Computed values

formula & space group & system & functional & remark & result \\
\hline
Zr$_3$La$_4$O$_{12}$ & P1 & N$_\text{O}$, site at 0.66 0.49 0.18, multiplicity 1, Wyckoff letter a & hybrid DFT (HSE06) & further charges may be stable & transition level above valence band (+3/+2) 1.31 eV; transition level below conduction band (+3/+2) 4.16 eV; transition level above valence band (+2/-1) 2.39 eV; transition level below conduction band (+2/-1) 3.09 eV \\
Cu$_3$TaLi$_4$P$_4$ & P$\bar{4}$3m & face: (1 0 0) & r2SCAN+rVV10 & - & surface energy of the lowest termination of (100) 0.66 J/m² \\
Cs2PtF4Cl2 & I4/mmm & +1% uniaxial strain along [001] & r2SCAN+SOC & - & theoretical band gap 2.16 eV \\
Mo$_2$MgN$_2$S$_2$ & P$\bar{3}$m1 & - & hybrid DFT (HSE06) & - & energy of formation -0.88 eV per atom \\
Sr$_3$P$_6$O$_6$N$_8$ & P$\bar{3}$ & electron carriers & r2SCAN + spin-orbit coupling & - & Seebeck coefficient at 600 K (doping 1e+18 per cm³) -564 μV/K; Seebeck coefficient at 600 K (doping 1e+19 per cm³) -368 μV/K; Seebeck coefficient at 600 K (doping 1e+20 per cm³) -193 μV/K; Seebeck coefficient at 600 K (doping 1e+21 per cm³) -92 μV/K \\
In$_5$Bi$_3$O$_{12}$ & Ia$\bar{3}$d & - & r2SCAN shifted to the HSE06 gap + spin-orbit coupling & - & onset of direct absorption at 10 per μm 3.68 eV; direct absorption at 589 nm 0.00 per μm; efficiency of an ideal solar cell 0.5 μm thick by direct absorption 1.5 % \\
calcium ferrite-type CaAl$_2$O$_4$ & - & - & DD-RSH-CAM & - & theoretical band gap 8.78 eV \\
AgLa$_3$GeTe$_7$ & P6$_3$ & - & r2SCAN+rVV10 & - & mean phonon frequency (Ag) 89 cm-1; mean phonon frequency (La) 96 cm-1; mean phonon frequency (Ge) 181 cm-1; mean phonon frequency (Te) 100 cm-1 \\
ZnHg$_2$F$_8$ & P$\bar{1}$ & - & r2SCAN+rVV10 & - & mean Bader charge (Hg) 1.63 e; mean Bader charge (Zn) 1.61 e; mean Bader charge (F) -0.61 e \\
IrMg$_2$Y & Pnma & - & DFT (r2SCAN) & - & volume 21.3 Å³ per atom \\
Ga$_3$CuLa & I4mm & - & DFT (r2SCAN) & - & nearest neighbours (Cu–Ga) 2.42 Å; nearest neighbours (La–Ga) 3.18 Å \\
Pd$_4$MgSr$_2$Sb$_3$ & P$\bar{4}$m2 & - & DFT (r2SCAN) & - & Poisson ratio 0.37; density 7.21 g/cm³; hydrostatic bulk modulus 79.9 GPa \\
La3EuHf4O14 & R-3m & - & hybrid DFT (HSE06) & - & theoretical band gap 2.94 eV \\
CoIn(BO3)2 & R-3 & - & r2SCAN+U & - & energy above hull 29 meV/atom; density 5.31 g/cm³ \\
P63/mcm Y5Si3(0001) on Pa-3 PdAs2(111) & - & - & r2SCAN+rVV10 & - & work of separation 3.45 J/m²; shortest distance across 2.45 Å; contact potential -2.39 eV \\
AlZn$_2$Ag & Pmmm & - & DFT (r2SCAN) & - & mean Bader charge (Ag) -0.56 e; mean Bader charge (Zn) -0.15 e; mean Bader charge (Al) 0.85 e \\